DFT results

BaYMgNbO6 [P1] was studied in r²SCAN (remark: signs depend on the cell's orientation), where its Pockels coefficient (r13) equals 0.39 pm/V, its Pockels coefficient (r12) equals 0.37 pm/V, its Pockels coefficient (r41) equals -0.27 pm/V, its Pockels coefficient (r32) equals -0.23 pm/V, its Pockels coefficient (r52) equals -0.19 pm/V and its Pockels coefficient (r53) equals 0.03 pm/V.

CdCu2SiSe2S2 [C2] was studied in r²SCAN (remark: signs depend on the cell's orientation), where its Pockels coefficient (r32) equals 1.81 pm/V, its Pockels coefficient (r43) equals 1.58 pm/V, its Pockels coefficient (r12) equals -1.25 pm/V, its Pockels coefficient (r63) equals 1.21 pm/V, its Pockels coefficient (r52) equals 1.15 pm/V and its Pockels coefficient (r61) equals -1.02 pm/V.

Within r²SCAN, TiFeRuSi [F-43m] (remark: signs depend on the cell's orientation) is found to have a Pockels coefficient (r41) of -0.50 pm/V.

Within r²SCAN and r²SCAN+rVV10, BaSb [P-6m2] (remark: signs depend on the cell's orientation) is found to have a Pockels coefficient (r22) of 1.03 pm/V.

TaSeO5 [P1] was studied in r²SCAN (remark: signs depend on the cell's orientation), where its Pockels coefficient (r12) equals -0.87 pm/V, its Pockels coefficient (r63) equals -0.60 pm/V, its Pockels coefficient (r41) equals 0.59 pm/V, its Pockels coefficient (r42) equals 0.53 pm/V, its Pockels coefficient (r23) equals -0.45 pm/V and its Pockels coefficient (r33) equals 0.44 pm/V.

Within r²SCAN, Al2Rb2Si3O10 [Fdd2] (remark: signs depend on the cell's orientation) is found to have a Pockels coefficient (r33) of 1.60 pm/V, a Pockels coefficient (r13) of 0.70 pm/V, a Pockels coefficient (r23) of -0.60 pm/V, a Pockels coefficient (r51) of 0.41 pm/V and a Pockels coefficient (r42) of 0.05 pm/V.

Within r²SCAN, CaScAlSiO6 [C2] (remark: signs depend on the cell's orientation) is found to have a Pockels coefficient (r41) of 0.06 pm/V and a Pockels coefficient (r12) of 0.00 pm/V.

Within r²SCAN, AlYCO [P63mc] (remark: signs depend on the cell's orientation) is found to have a Pockels coefficient (r33) of 8.44 pm/V, a Pockels coefficient (r51) of -2.17 pm/V and a Pockels coefficient (r13) of -1.07 pm/V.

half-Heusler RuVSb was studied in r²SCAN (remark: signs depend on the cell's orientation), where its Pockels coefficient (r41) equals -1.13 pm/V.

Pb3ZrTi2O9 [Cm] was studied in r²SCAN (remark: signs depend on the cell's orientation), where its Pockels coefficient (r13) equals -27.9 pm/V, its Pockels coefficient (r62) equals -23.1 pm/V, its Pockels coefficient (r33) equals 20.1 pm/V, its Pockels coefficient (r53) equals -17.5 pm/V, its Pockels coefficient (r11) equals -17.4 pm/V and its Pockels coefficient (r42) equals 12.9 pm/V.

Within r²SCAN, Bi3Se5O14F [P21] (remark: signs depend on the cell's orientation) is found to have a Pockels coefficient (r22) of 2.27 pm/V, a Pockels coefficient (r61) of 1.64 pm/V, a Pockels coefficient (r52) of 0.75 pm/V, a Pockels coefficient (r12) of 0.75 pm/V, a Pockels coefficient (r32) of -0.60 pm/V and a Pockels coefficient (r43) of -0.24 pm/V.

Within r²SCAN and r²SCAN+rVV10, TiPb15O17 [Pmm2] (remark: signs depend on the cell's orientation) is found to have a Pockels coefficient (r51) of 1.06 pm/V, a Pockels coefficient (r23) of 0.86 pm/V, a Pockels coefficient (r13) of 0.65 pm/V, a Pockels coefficient (r42) of 0.59 pm/V and a Pockels coefficient (r33) of 0.41 pm/V.

SnBa3S4 [Pmm2] was studied in r²SCAN and r²SCAN+rVV10 (remark: signs depend on the cell's orientation), where its Pockels coefficient (r51) equals 29.7 pm/V, its Pockels coefficient (r13) equals 10.2 pm/V, its Pockels coefficient (r33) equals 3.67 pm/V, its Pockels coefficient (r23) equals -1.35 pm/V and its Pockels coefficient (r42) equals 0.43 pm/V.

SrSi7P10 [P1] was studied in r²SCAN (remark: signs depend on the cell's orientation), where its Pockels coefficient (r33) equals 1.70 pm/V, its Pockels coefficient (r23) equals -1.50 pm/V, its Pockels coefficient (r42) equals -1.44 pm/V, its Pockels coefficient (r12) equals 1.11 pm/V, its Pockels coefficient (r63) equals 0.98 pm/V and its Pockels coefficient (r22) equals 0.89 pm/V.